Simulation summary

1. Ru<sub>3</sub>Ni<sub>2</sub> (Cmmm): r2SCAN meta-GGA cell volume V (Z = 2) 123.9 Å³, volume per atom 12.39 Å³
2. potassium fluoride (Fm-3m): DFT (PBEsol) cell volume V (8 atoms) 148.8 Å³